Crystal  Symmetry  Theory  Total magnetic moment per formula unit [μB]
Sr16Sc15SbO40  Cm  r²SCAN  0.00